Simulation summary

[PBEsol] SrNi3O4 (space group Cmmm): bulk modulus B = 91 GPa
[r2SCAN] Na2O8PdSe2 (space group #2): electron density-of-states effective mass = 8.4 m_0, effective DOS Nc (T = 300 K) = 6.1e+20 per cm³, energy separation between the two lowest conduction bands = 1.80 eV, hole mass = 16 m_0, valence-band density-of-states effective mass = 15 m_0, Nv at 300 K = 1.5e+21 per cm³